DFT results

formula; theory; result
film of trigonal BaMg₂Bi₂(101̄1) on trigonal SrZn₂P₂(101̄1); r2SCAN+rVV10; "work of separation 0.668 J/m²; shortest distance across 2.62 Å; interface dipole 0.0892 eV"
film of monoclinic Cu₆Sn₅(100) on face-centered cubic Pt(111); r2SCAN+rVV10; "work of separation 3.24 J/m²; shortest distance across 2.50 Å; contact potential -1.22 eV"
film of hexagonal WSe₂(0001) on tetragonal Tb₂O₂Te(101); r2SCAN+rVV10; "work of separation 0.47 J/m²; shortest distance across 3.09 Å; interface dipole 0.93 eV"
Fm-3m NiSi2(111) on R-3m PdCoO2(0001); r2SCAN+rVV10; "work of separation 4.84 J/m²; shortest distance across 2.19 Å; contact potential 0.01 eV"